Calculated properties

crystal & space group & method & remark & result \\
\hline
monoclinic CeCo(PO4)2 & C2/m & hybrid DFT (HSE06) & - & calculated band gap 1.52 eV \\
orthorhombic Cd3Zn2STe4 & Imm2 & DFT (PBEsol) & doubtful & static dielectric constant 11.8 \\
monoclinic YSc5N6 & C2/m & DFT (r2SCAN) & - & magnetic moment 0.00 μB per atom \\
monoclinic Sn3(PO4)2 & P21/c & DFT (r2SCAN) & - & hole mass (at 2° from [101]) 1.1 m_e; hole mass (along b) 2.1 m_e; hole mass (at 24° from [10−1]) 2.9 m_e \\
tetragonal TaVRu & P4/nmm & DFT (r2SCAN) & - & states at the Fermi level 0.57 per eV per atom \\
orthorhombic Al3NP2 & Imm2 & MACE-MPA-0 (machine-learned potential) & - & bulk modulus 115 GPa \\
orthorhombic Ag2In & Cmcm & DFT (r2SCAN) & - & electrons per atom (filled shells, Ag 4d) 9.8; band centre from the Fermi level (filled shells, Ag 4d) -5.10 eV; electrons per atom (filled shells, In 5s) 1.3; band centre from the Fermi level (filled shells, In 5s) -5.82 eV; electrons per atom (filled shells, In 5p) 2.5; band centre from the Fermi level (filled shells, In 5p) -3.38 eV \\
SrMg2Ga & Cmcm & DFT (r2SCAN) & - & resistivity times mean free path along worst axis 27.2 ×10⁻¹⁶ Ω m² \\